DFT results

cobalt nickel gallium carbide (Co₂Ni₄Ga₂C) (space group P4/mmm) by r²SCAN => PDOS(E_F) of cobalt 3d orbitals per eV per atom of Co 0.35, PDOS(E_F) of nickel 3d orbitals per eV per atom of Ni 0.29, PDOS(E_F) of gallium 4s orbitals per eV per atom of Ga 0.010, PDOS(E_F) of gallium 4p orbitals per eV per atom of Ga 0.052, PDOS(E_F) of carbon 2p orbitals per eV per atom of C 0.043